According to HSE06, the silver interstitial in melt-quenched amorphous Al2MgO4 (site average) (remark: this method failed its lab check; a learned potential made the glass) has an effective correlation energy U_eff at q = +1 of 3.91 eV and an effective correlation energy U_eff at q = 0 of -0.21 eV.
At the HSE06 level, P on Al's site in amorphous Al3O3N (mean over sites) (remark: this method failed its lab check in oxides; a learned potential made the glass) shows an effective correlation energy U_eff at q = +1 of -1.49 eV and an effective correlation energy U_eff at q = 0 of 2.48 eV.
At the HSE06 level, H on N's site in amorphous Si4O5N2 (mean over sites) (remark: this method failed its lab check in oxides; a learned potential made the glass; HSE06 spreads holes too much in silica; only 1 of 6 sites gave a value) shows an effective correlation energy U_eff at q = 0 of 3.69 eV.
According to HSE06, an iridium-for-indium substitution in melt-quenched amorphous InGaZnO4 (site average) (remark: this method failed its lab check; a learned potential made the glass) has an effective correlation energy U_eff at q = +1 of 0.87 eV, an effective correlation energy U_eff at q = 0 of 1.31 eV and an effective correlation energy U_eff at q = -1 of 0.06 eV.